Computed values

When In4AlAs5 (space group Imm2) is calculated with DFT-PBEsol, the energy of formation is -0.24 eV/atom.
We ran r2SCAN+rVV10 on Pb$_3$Se$_2$Br$_2$ (space group C2/m) and found that its energy of formation is -0.79 eV/atom.